DFT results

r2SCAN predicts that Y₂CmN₃ (#164) has a number of 2p electrons per nitrogen atom in filled states of 4.1 and a band center ε_2p − E_F of occupied N states of -2.44 eV. r2SCAN gives Zn₂La₂O₅ (#62) a number of 5d electrons per lanthanum atom in filled states of 1.2, an occupied La 5d band centre relative to the VBM of -3.77 eV, a number of 4f electrons per lanthanum atom in filled states of 0.2, an occupied La 4f band centre relative to the VBM of -2.75 eV, a number of 3d electrons per zinc atom in filled states of 9.9 and an occupied Zn 3d band centre relative to the VBM of -5.72 eV. r2SCAN predicts that SnInP₁₄ (#62) has a number of 5p electrons per tin atom in filled states of 2.0, a band center ε_5p − E_F of occupied Sn states of -4.36 eV, a number of 3p electrons per phosphorus atom in filled states of 3.4 and a band center ε_3p − E_F of occupied P states of -5.41 eV. r2SCAN gives Au₂YBa (#123) a number of 5p electrons per barium atom in filled states of 6.0, a band center ε_5p − E_F of occupied Ba states of -14.19 eV, a number of 4d electrons per yttrium atom in filled states of 2.3, a band center ε_4d − E_F of occupied Y states of -2.63 eV, a number of 5d electrons per gold atom in filled states of 9.7 and a band center ε_5d − E_F of occupied Au states of -4.83 eV. r2SCAN gives Hf2InB (P63/mmc) a number of 5d electrons per hafnium atom in filled states of 2.8, a band center ε_5d − E_F of occupied Hf states of -1.87 eV, a number of 5s electrons per indium atom in filled states of 1.2, a band center ε_5s − E_F of occupied In states of -4.99 eV, a number of 5p electrons per indium atom in filled states of 2.2 and a band center ε_5p − E_F of occupied In states of -2.07 eV. r2SCAN predicts that Cu₂YbSi₂ (#139) has a number of 5d electrons per ytterbium atom in filled states of 2.2, a band center ε_5d − E_F of occupied Yb states of -4.03 eV, a number of 4f electrons per ytterbium atom in filled states of 13.6, a band center ε_4f − E_F of occupied Yb states of -0.34 eV, a number of 3d electrons per copper atom in filled states of 9.7 and a band center ε_3d − E_F of occupied Cu states of -3.76 eV. r2SCAN gives Ga₃Ni₂La (#191) a number of 5d electrons per lanthanum atom in filled states of 2.3, a band center ε_5d − E_F of occupied La states of -2.44 eV, a number of 4f electrons per lanthanum atom in filled states of 0.2, a band center ε_4f − E_F of occupied La states of -1.66 eV, a number of 3d electrons per nickel atom in filled states of 8.9 and a band center ε_3d − E_F of occupied Ni states of -1.72 eV. r2SCAN predicts that GaZnNb₄C₂ (#187) has a number of 4p electrons per gallium atom in filled states of 2.1, a band center ε_4p − E_F of occupied Ga states of -3.01 eV, a number of 2p electrons per carbon atom in filled states of 3.1 and a band center ε_2p − E_F of occupied C states of -4.70 eV.